Compound, Space group, Functional, Result
AsSeCl, No. 11, rVV10, unit cell volume (Z = 2) 151.1 Å³
Li3Cr2O5, No. 1, r2SCAN+U, unit cell volume 170.8 Å³; number of atoms in the cell 20; volume per atom 8.540 Å³
MgCdZn2, No. 65, r²SCAN, unit cell volume (8 atoms) 142.6 Å³
Na2N, No. 71, rev-vdW-DF2, unit cell volume (36 atoms) 898.2 Å³